Computed values

Within DFT-PBE, rutile vanadium(IV) oxide in P4_2/mnm is found to have a cell volume V (Z = 2) of 59.85 Å³ and a volume per atom of 9.975 Å³.
Within rMS-RPBEl, K2YbCl4 in I4/mmm is found to have a unit cell volume of 478.3 Å³, a number of formula units Z of 2 and a volume per atom of 34.16 Å³.